Simulation summary

Compound	Space group	Theory	Conventional cell volume (10 atoms) [Å³]	Volume per atom [Å³]
NKN	Pm, monoclinic	HSEsol	123.4	12.34